First-principles data

## Pd7Te3 (C2/m)
r²SCAN results
unscreened Drude plasma energy: 3.85 eV
lowest unscreened intraband plasma energy over electric-field directions: 3.07 eV
quasi-static Q_LSPR (−ε1/ε2) at 633 nm: 0.29
αs (opaque sample): 38 %
fraction of daylight transmitted by a 10-nm-thick film: 27 %
width of the hyperbolic region: 0.00 eV

## cubic TbRuGa3 intermetallic (#221)
r²SCAN results
unscreened Drude plasma energy: 3.45 eV
lowest plasmon energy: 16.02 eV
αs (opaque sample): 46 %
fraction of daylight transmitted by a 10-nm-thick film: 20 %
avg. Im ε_inter for λ from 800 to 2500 nm: 23

## tetragonal CaZn2GaAl intermetallic (#119)
r²SCAN results
unscreened Drude plasma energy: 6.41 eV
lowest unscreened intraband plasma energy over electric-field directions: 5.82 eV
lowest plasmon energy: 13.12 eV
αs (opaque sample): 37 %
fraction of daylight transmitted by a 10-nm-thick film: 20 %
width of the hyperbolic region: 0.00 eV

## tetragonal Ag2ZnBi intermetallic (#123)
r²SCAN results
unscreened Drude plasma energy: 6.92 eV
lowest unscreened intraband plasma energy over electric-field directions: 6.60 eV
lowest plasmon energy: 11.67 eV
quasi-static Q_LSPR (−ε1/ε2) at 633 nm: 0.70
αs (opaque sample): 24 %
fraction of daylight transmitted by a 10-nm-thick film: 16 %

## hexagonal LaMg3Ag2 intermetallic (#191)
r²SCAN results
unscreened Drude plasma energy: 3.53 eV
lowest unscreened intraband plasma energy over electric-field directions: 2.58 eV
lowest plasmon energy: 9.74 eV
quasi-static Q_LSPR (−ε1/ε2) at 633 nm: 1.1
αs (opaque sample): 28 %
fraction of daylight transmitted by a 10-nm-thick film: 35 %

## orthorhombic YInSn intermetallic (#63)
r²SCAN results
unscreened Drude plasma energy: 4.85 eV
lowest unscreened intraband plasma energy over electric-field directions: 4.01 eV
lowest plasmon energy: 13.03 eV
quasi-static Q_LSPR (−ε1/ε2) at 633 nm: 0.28
αs (opaque sample): 36 %
fraction of daylight transmitted by a 10-nm-thick film: 23 %

## monoclinic LaY2Cu4Ga2 intermetallic (#12)
r²SCAN results
unscreened Drude plasma energy: 3.64 eV
lowest unscreened intraband plasma energy over electric-field directions: 2.87 eV
lowest plasmon energy: 12.92 eV
quasi-static Q_LSPR (−ε1/ε2) at 633 nm: 0.75
αs (opaque sample): 36 %
fraction of daylight transmitted by a 10-nm-thick film: 36 %

## monoclinic Mg2PdZnGa intermetallic (#11)
r²SCAN results
unscreened Drude plasma energy: 5.37 eV
lowest unscreened intraband plasma energy over electric-field directions: 4.36 eV
lowest plasmon energy: 13.13 eV
quasi-static Q_LSPR (−ε1/ε2) at 633 nm: 0.69
αs (opaque sample): 29 %
fraction of daylight transmitted by a 10-nm-thick film: 25 %